Li4MgSn2S7 in Cc, #9 by r2SCAN -> magnetic moment 0.00 μB per formula unit
Na2LiCrBr6 in R3, #146 by r²SCAN+U+rVV10 -> magnetic moment 3.0 μB per formula unit
CdAu2SnS4 in P-42c, #112 by r2SCAN -> total magnetization per formula unit 0.00 μ_B
Mg4TiV3P16O48 in P-1 by r²SCAN+U (remark: the magnetic order is undecided) -> magnetic moment 11.00 μB/formula unit
Co2Pd in P-6m2, #187 by r2SCAN (remark: another spin order may be lower) -> net magnetic moment 4.20 μB per formula unit
Cu3GaAl8O15 in Cm, #8 by r2SCAN -> total magnetic moment 0.00 μB per formula unit
Ta6Cr5Ru in Immm, #71 by r2SCAN -> total spin moment 3.16 μB per formula unit
CuGa4As3S2 in I-4m2, #119 by r2SCAN -> total magnetic moment per formula unit 0.00 μB
MgSiN2 (magnesium silicon nitride) in Pmc2_1, #26 by HSE06 -> magnetic moment per formula unit 0.00 μB
TaFeNi2 in I4/mmm by r2SCAN (remark: another spin order may be lower) -> total spin moment 2.28 μB/formula unit
Ag7In24GeBAs16Se15 in Cm, #8 by HSEsol -> magnetic moment per formula unit 0.00 μB
YAg3PdO4 in Pnma, #62 by HSE06 -> magnetic moment 0.00 μB per formula unit
CrO in P-62m by TASK (remark: not the ground state) -> total magnetic moment per formula unit 3.75 μB
AsSe (arsenic monoselenide) in Pbcn, #60 by r²SCAN+D4 -> magnetic moment 0.00 μB per formula unit
La2MgSb4 in Pccm by r2SCAN -> M_tot 0.00 μB per formula unit
PdHfSe2 in P-3m1, #164 by HSEsol -> M_tot 0.00 μB per formula unit
As16S17 in P1 by HSE06+D3 -> total magnetization per formula unit 0.00 μ_B
CsKO in P4/nmm by r2SCAN -> magnetic moment 0.00 μB per formula unit
Cs5KAsI3 in P21/c by r²SCAN+rVV10 -> total magnetic moment 0.00 μB per formula unit
Ca2Cu2Cr2TeS5 in Pm by r2SCAN (remark: another spin order may be lower) -> total magnetic moment 6.0 μB per formula unit
CaLaAl in P6_3/mmc, #194 by r2SCAN -> net moment 0.00 μB/formula unit
LiMgPtCd in F-43m, #216 by r²SCAN+rVV10 -> total magnetic moment 0.00 μB/formula unit
Ba2BiCoO6 in C2, #5 by r²SCAN+U -> net moment 0.00 μB/formula unit
CuAmS2 in P2_1/c, #14 by r2SCAN -> total magnetic moment 6.0 μB/formula unit
La2AsO2 in Fddd, #70 by r2SCAN -> magnetic moment 0.00 μB/formula unit
SrCo12B6 in R-3m, #166 by r2SCAN -> total magnetic moment 10.3 μB/formula unit
TlSe-type InGaTe2 by r²SCAN+rVV10 -> total magnetization per formula unit 0.00 μ_B
Nb3Mo3SnSi in R3, #146 by r²SCAN+rVV10 -> magnetic moment per formula unit 0.00 μB
VRh2B2 in P3_1, #144 by r2SCAN (remark: the magnetic order is undecided) -> magnetic moment 0.00 μB per formula unit
Cs2BaW2O8 in C2/c, #15 by r2SCAN -> net magnetic moment 0.00 μB/formula unit
Ti2V5Ga in Fm-3m, #225 by r2SCAN (remark: the magnetic order is undecided) -> total spin moment 1.31 μB per formula unit
VCr2CoAs3 in C2/m by r²SCAN+rVV10 -> total magnetic moment 3.97 μB/formula unit